AlPtTh [Pnma] | r²SCAN | net moment: 0.00 μB/formula unit
V₅O₄F₂ [P3̄m1] | r2SCAN+U+rVV10 (remark: the magnetic order is undecided) | magnetic moment: 0.00 μB per formula unit
Zn₈Co [I4/mmm] | r²SCAN | total magnetic moment: 0.00 μB per formula unit
Mn₃VAg₄O₈ [P2/m] | r²SCAN (remark: another spin order may be lower) | net moment m per formula unit: 14.00 Bohr magnetons
CoGd₂C₄ [Ibam] | PBE+U (remark: another spin order may be lower) | net magnetic moment: 14.61 μB/formula unit
Mn2FeCo [Pmmm] | r²SCAN (remark: another spin order may be lower) | total magnetic moment: 6.83 μB/formula unit
FeCoK₂O₄ [I4̄] | r²SCAN | total magnetic moment: 1.00 μB per formula unit
GaRhCr [P3m1] | r²SCAN (remark: another spin order may be lower) | total spin moment: 3.35 μB per formula unit
K2V5O13 [I4mm] | r²SCAN (remark: another spin order may be lower) | total magnetic moment: 1.0 μB per formula unit
PdMnLaSi₂ [I4̄m2] | r²SCAN | total magnetic moment per formula unit: 4.05 μB
Pd₇CoSi₄ [P6̄2m] | r²SCAN (remark: the magnetic order is undecided) | total magnetic moment: 0.5 μB per formula unit
In₂NiO₄ [C2] | PBE+U | total magnetic moment: 0.00 μB per formula unit
miassite (Rh₁₇S₁₅) | r²SCAN | total spin moment: 0.00 μB/formula unit
Sb₂TeSe₂ [R3m] | rev-vdW-DF2 | magnetic moment per formula unit: 0.00 μB
PdNiCo₂ [P4/nmm] | r²SCAN | net magnetic moment: 4.9 μB per formula unit
Mn₂K₂OSe₂ [I4/mmm] | r2SCAN+rVV10 | magnetic moment per formula unit: 0.00 μB